Simulation summary

Crystal & Space group & Theory & avg. Bader charge (Pd) [e] & avg. Bader charge (Zn) [e] \\
\hline
Pd3Zn4 & Immm & r2SCAN meta-GGA & -0.51 & 0.39 \\